First-principles data

CrH3 (R-3c)
functional: HSE06
calculated electronic band gap: 2.8 eV

LaNi6Cr7O18 (R-3)
functional: HSE06
calculated electronic band gap: 4.5 eV

MnGe4S5 (I4)
functional: PBEsol+U+SOC
remark: not the ground state
calculated electronic band gap: 0.3 eV

Tl2Hg3Br8 (C2/m)
functional: r²SCAN+rVV10
calculated electronic band gap: 2.6 eV

Ga1 Hf2 Si1 Ta1 Zr1 (C2, monoclinic)
functional: r2SCAN
calculated electronic band gap: 0.0 eV

ordered Ta<sub>0.5</sub>Nb<sub>1.5</sub>NiSi<sub>2</sub> (Cm, monoclinic)
functional: HSE06
calculated electronic band gap: 0.0 eV

Hf1 S7 Se1 Sn3 (R3m, rhombohedral)
functional: PBEsol
calculated electronic band gap: 0.5 eV